First-principles data

Within r²SCAN, Ni5SbAs (space group P4/mmm) is found to have a Poisson's ratio of 0.39, a density of 9.07 g cm⁻³ and a bulk modulus of 179 GPa.